DFT results

## PbY₂Te₄ (P2/m)
r²SCANh results
volume of the unit cell (Z = 1): 252.0 Å³